Au$_2$ZnAsS$_4$ (I$\bar{4}$2m); DFT-HSE06; unit cell volume 352.7 Å³; number of atoms in the cell 16; volume per atom 22.04 Å³
ordered In$_{0.5}$Ga$_{0.5}$N (R3m); DFT-PBEsol; unit cell volume (hexagonal axes) 160.3 Å³; number of atoms in the cell 12; volume per atom 13.36 Å³
Sc$_3$AsSe$_3$ (I4$_1$32); r²SCAN+rVV10; unit cell volume 1284 Å³; number of formula units Z 8
CaCuO$_2$ (P4/mmm); PET-OMAD-S (machine-learned potential); unit cell volume 45.92 Å³; number of atoms in the cell 4; volume per atom 11.48 Å³
Ag$_2$CuRu$_2$ (I4/mmm); HISS; unit cell volume (Z = 2) 147.4 Å³
Ti$_4$N$_5$ (P$\bar{1}$); DFT-r2SCAN; unit cell volume 370.4 Å³; number of formula units Z 4
Ti$_2$PbSnO$_6$ (Pmm2); DFT-PBEsol; unit cell volume 192.9 Å³; number of formula units Z 1; volume per atom 19.29 Å³
Y$_3$Sc$_7$ (C2/m); PET-MAD-S 1.6 (machine-learned potential); unit cell volume (20 atoms) 550.3 Å³
La$_2$NiSn$_4$ (Amm2); DFT-r2SCAN; unit cell volume (14 atoms) 369.4 Å³
Cs$_2$Ni$_3$Se$_4$ (Fmmm); SevenNet-0 (machine-learned potential); unit cell volume (36 atoms) 1003 Å³
ZnSi(OH)6 (P1); r²SCAN+rVV10; unit cell volume 94.36 Å³; number of atoms in the cell 14; volume per atom 6.740 Å³
Li$_2$AmBr$_6$ (P$\bar{3}$1m); r²SCAN+rVV10; unit cell volume 251.5 Å³; number of formula units Z 1
Nb$_6$C$_5$N (C2/m); PET-OMat-S (machine-learned potential); unit cell volume 273.8 Å³; number of atoms in the cell 24
Ca4Mn4Sn3Ge (I4mm); DFT-r2SCAN (remark: not the ground state; doubtful); unit cell volume (24 atoms) 593.1 Å³; volume per atom 24.71 Å³
Pb$_2$Al$_3$GaO$_8$ (P1); SevenNet-l3i5 (machine-learned potential); unit cell volume 209.9 Å³; number of formula units Z 1; volume per atom 14.99 Å³
tantalum (Ta) (Im$\bar{3}$m); DFT-r2SCAN; unit cell volume (2 atoms) 36.04 Å³; volume per atom 18.02 Å³
CdRuP2 (R3m); DFT-r2SCAN; unit cell volume (hexagonal axes, 12 atoms) 249.1 Å³
YZrN2 (C2/m); vdW-DF3-opt1; unit cell volume 103.7 Å³; number of atoms in the cell 8; volume per atom 12.96 Å³
Ca$_3$Sn$_4$Se$_7$ (I4/mmm); r²SCAN+rVV10; unit cell volume (28 atoms) 743.7 Å³
AgCuCdSiTe$_4$ (I$\bar{4}$); HSE06+D3; unit cell volume 452.3 Å³; number of atoms in the cell 16; volume per atom 28.27 Å³
CuAu-ordered Al$_{0.5}$Ga$_{0.5}$N; PW91; unit cell volume (4 atoms) 44.75 Å³
Cs2KUSe4 (P2/m); r²SCAN+rVV10; unit cell volume 282.4 Å³; number of formula units Z 1
Mg$_3$TeSe$_2$ (Cc); r²SCAN+rVV10; unit cell volume 679.0 Å³; number of formula units Z 4
Hf$_6$NiPt (Pm$\bar{3}$); DFT-HSE06; unit cell volume 155.0 Å³; number of atoms in the cell 8; volume per atom 19.37 Å³
hcp rhenium; EAM (force field); unit cell volume 29.42 Å³; number of atoms in the cell 2
BaAuGa$_2$ (Cmcm); DFT-r2SCAN; unit cell volume (16 atoms) 397.3 Å³
iodyl disulfate (S$_2$I$_2$O$_{11}$) (Pna2$_1$); r²SCAN+rVV10; unit cell volume 856.8 Å³; number of formula units Z 4; volume per atom 14.28 Å³
HfFe$_2$Al (Fm$\bar{3}$m); DFT-PBEsol; unit cell volume (Z = 4) 210.0 Å³; volume per atom 13.12 Å³
magnesium hafnate (MgHfO$_3$) (R3c); rSCAN; unit cell volume (hexagonal axes, Z = 6) 335.9 Å³
MAX-phase niobium gallium carbide; r²SCAN+D3(BJ)-ATM+SOC; unit cell volume (8 atoms) 114.6 Å³
WMoTe$_4$ (P$\bar{6}$m2); rev-vdW-DF2; unit cell volume 159.8 Å³; number of formula units Z 1
HfWRe (Cmcm); DFT-r2SCAN; unit cell volume (Z = 8) 424.6 Å³